DFT results

La2CuScO6 [P21/c] | r2SCAN | magnetic moment 0.0 μB/atom
Cs₂KBaPb₂Po(CO₃)₂F₃ [P3m1] | r2SCAN | formation energy -2.1 eV/atom
Ca₂PdGe [P2₁/m] | r2SCAN | unscreened plasma energy of free electrons 2.09 eV | least unscreened plasma energy over polarisations 0.95 eV | lowest plasmon 11.51 eV | plasmonic quality −ε1/ε2 at 633 nm 0.15 | sunlight absorbed by an opaque piece 50 % | daylight through a 10 nm film 39 %
C₁₂H₁₆I₃KMnO₁₅ [P1] | r²SCAN+U+rVV10 | energy above hull 160 meV/atom | density 2.59 g/cm³ | formation energy with spin-orbit coupling -0.823 eV/atom
L21 Co₂MnAl | r2SCAN | shear modulus 118 GPa | Young's modulus 296 GPa | Poisson ratio 0.25 | density 7.31 g/cm³ | hydrostatic bulk modulus 198 GPa | universal anisotropy index 1.0
NbCuGe [P4/nmm] | r²SCAN+DMFT at 600 K with a fixed double counting, paramagnetic | paramagnet's gap by DMFT 0.0 eV | mass enhancement by DMFT 1.08 | instantaneous local moment by DMFT 1.709 μB | lasting local moment by DMFT 0.07 μB
Pt₂Cu₃ [R3̄m] | r2SCAN | shear modulus 78.7 GPa | Young's modulus 210 GPa | Poisson ratio 0.33 | density 14.5 g/cm³ | hydrostatic bulk modulus 207 GPa | universal anisotropy index 0.96
Zr2CrPt9 [P4/mmm] | r2SCAN | field gradient Vzz (Zr) -0.44 ×10²¹ V/m² | field gradient's asymmetry (Zr) 0.00 | quadrupole coupling size (Zr) 1.87 MHz | highest NQR line (Zr) 0.561 MHz